DFT results

* molybdenum oxide dibromide (MoOBr2) in C2/m: r²SCAN+rVV10 cell volume V 343.0 Å³, number of atoms in the cell 16
* Mg2K2AsSb in P4mm: PET-OMat-S (machine-learned potential) volume of the conventional unit cell (6 atoms) 180.4 Å³